DFT results

crystal, space group, functional, remark, result
Co4Ni, C2/m, PBEsol, another spin order may be lower, total spin moment per formula unit 7.03 μB
HfZrIrCo, F-43m, r2SCAN+rVV10, not the ground state, net magnetic moment 1.78 μB per formula unit
LiInHf2S6, I41/amd, r2SCAN+rVV10, -, net moment per formula unit 0.00 μB
TlAgF2, Pmmn, r2SCAN, -, net moment 0.00 μB/formula unit
NaGeP, R3m, PBE, -, magnetic moment per formula unit 0.00 μB
Mg2Sc2Se5, P2/m, r2SCAN+rVV10, -, total magnetization per formula unit 0.00 μB
Ru2VSi, Fm-3m, r2SCAN, the magnetic order is undecided, total magnetic moment 0.00 μB per formula unit
Cs3KPdPtC4, Cm, r2SCAN, -, magnetic moment per formula unit 0.00 μB
SrMg2As2, P-3m1, r2SCAN, -, total magnetization per formula unit 0.00 μB
Cr2SbTe6, P-31m, HSEsol, other calculations of this phase find no net moment, magnetic moment per formula unit 4.65 μB
Ba2NiCoO6, R-3m, r2SCAN, -, magnetic moment 3.0 μB/formula unit
Li2Cr3O7, P21/m, PBE+U, another spin order may be lower, net moment 6.0 μB/formula unit
Zr5RhCu4, P4/mmm, r2SCAN, -, magnetic moment 0.00 μB per formula unit
Ti6Mo2Al3Co, Cmmm, r2SCAN, another spin order may be lower, magnetic moment per formula unit 1.08 μB
Li2MnTeO6, R3, r2SCAN+U, -, total magnetic moment 3.0 μB/formula unit
MoMn2Al, Fm-3m, r2SCAN, doubtful, magnetic moment 5.34 μB per formula unit